compound & space group & functional & isochoric heat capacity (50 K) [J/(mol K)] & isochoric heat capacity (100 K) [J/(mol K)] & isochoric heat capacity (200 K) [J/(mol K)] & isochoric heat capacity (298 K) [J/(mol K)] & isochoric heat capacity (600 K) [J/(mol K)] & isochoric heat capacity (1000 K) [J/(mol K)] \\
\hline
monoclinic lanthanum gold oxide (LaAu$_2$O$_4$) & C2/c & DFT-r2SCAN & 37.1 & 74.9 & 122.5 & 144.9 & 165.9 & 171.5 \\